Calculations on VP2 (C2/m, no. 12) (-1.6% uniaxial strain along [001]) with hybrid DFT (HSE06) yield a density of states within about 0.2 eV of the Fermi level of 0.056 states/eV per atom, an energy relative to the unstrained cell of 3.950 meV/atom and a uniaxial stress, positive in tension of -6.015 GPa.
With r²SCAN+rVV10 with HSE06 band edges, we obtain for KCl(100) (Fm-3m)/GaAs(110) (F-43m) a valence offset (film less substrate) of -2.94 eV and a conduction offset (film less substrate) of 2.35 eV.
With DFT (r2SCAN), we obtain for Hf4Cr2In5 (P2/m) a nearest neighbours (Hf–Cr) of 2.74 Å, a nearest neighbours (Cr–In) of 2.82 Å and a nearest neighbours (In–In) of 3.03 Å.
Calculations on Sc6GaTe2 (P-62m, no. 189) with DFT (r2SCAN) yield a shear modulus of 46.9 GPa, a Young's modulus of 116 GPa, a Poisson ratio of 0.24, a density of 4.87 g/cm³, a hydrostatic bulk modulus of 73.6 GPa and a universal anisotropy index of 0.10.
Calculations on the (10-1) surface of HfTi4N6 (C2/m) with DFT (r2SCAN) yield a work function of 3.2 eV.
Calculations on CaPd2SiP (I4mm, no. 107) with hybrid DFT (HSE06) yield a density of states within about 0.2 eV of the Fermi level of 0.307 states/eV per atom.
With DFT (r2SCAN), we obtain for Y6ScGaN8 (P2/m, no. 10) (+3% biaxial strain in the (001) plane) a hole mass (harmonic mean over directions) of 0.416 m_e, an energy relative to the unstrained cell of 27.89 meV/atom and a mean in-plane stress, positive in tension of 10.61 GPa.
With DFT-PBEsol, we obtain for Zr2TiGe2 (P4/mbm, no. 127) a volume of 18 Å³ per atom.